formula & space group & method & result \\
\hline
Hf$_{3}$Ge & I$\bar{4}$ & r²SCAN & unit-cell volume 650.6 Å³; number of atoms in the cell 32 \\
BaCuBi & P6$_{3}$/mmc & GGA-PBEsol & unit-cell volume (6 atoms) 179.1 Å³; volume per atom 29.85 Å³ \\
Lu$_{2}$ZrO$_{5}$ & I$\bar{4}$m2 & r²SCAN & unit-cell volume (Z = 2) 210.1 Å³ \\
Rb2Ba2Bi4O11 & Pmm2 & r²SCAN & unit-cell volume (19 atoms) 320.2 Å³; volume per atom 16.85 Å³ \\
HfSnNbS$_{6}$ & P3m1 & PBE+D3(BJ) & unit-cell volume (Z = 1) 186.7 Å³ \\
Sc$_{3}$HfAl$_{2}$C$_{2}$ & P3m1 & SevenNet-l3i5 (machine-learned potential) & unit-cell volume (8 atoms) 139.2 Å³ \\
AgCd$_{2}$AlTe$_{4}$ & I$\bar{4}$2m & HSE06+D3 & unit-cell volume 500.8 Å³; number of formula units Z 2; volume per atom 31.30 Å³ \\
Rh2AlSn & P4/mmm & r²SCAN & unit-cell volume (4 atoms) 60.28 Å³ \\
LiAg$_{3}$ & Pm$\bar{3}$m & r²SCAN & unit-cell volume 66.12 Å³; number of formula units Z 1 \\
CaTiPd2 & P4/mmm & r²SCAN & unit-cell volume 74.56 Å³; number of formula units Z 1; volume per atom 18.64 Å³ \\
CaPdBi & F-43m & MS-B86bl & unit-cell volume 313.1 Å³; number of atoms in the cell 12; volume per atom 26.09 Å³ \\
Zr$_{4}$PtZn & C2/m & GGA-PBEsol & unit-cell volume (Z = 2) 234.7 Å³; volume per atom 19.56 Å³ \\